DFT results

| compound | symmetry | method | extinction ratio of the wire grid at 365 nm [dB] | wire-grid polarizer transmittance at 365 nm [%] |
|---|---|---|---|---|
| Al$_4$LaNaSi$_4$ | P-3m1, no. 164 | Meep, on r²SCAN | 53.0 | 59 |
| Y$_4$N$_3$ | R-3m, no. 166 | Meep, on r²SCAN+rVV10 | 8.5 | 77 |
| RuTeSe | P2$_1$3, no. 198 | Meep, on r²SCAN+rVV10 with the gap of HSE06 | 50.6 | 52 |
| PbMgPr | I4/mmm, no. 139 | Meep, on r²SCAN | 37.4 | 64 |